DFT results

crystal; symmetry; functional; B_0 [GPa]
Y12Zn6Sn; #204; DFT-r2SCAN; 54
NiNbO4; I41md; DFT-r2SCAN; 194
CsZn4P2As; #123; DFT-r2SCAN; 42
InSbS; #8; SevenNet-l3i5+D3(BJ) (machine-learned potential); 32
NaTi5O4; P63mc; r2SCAN+rVV10; 177
Ag4Hg3Sn2Se9; #1; r2SCAN+rVV10; 35
CaMgO2; #59; DFT-r2SCAN; 136
Ce7Ni2O16; Cmmm; r2SCAN+U; 176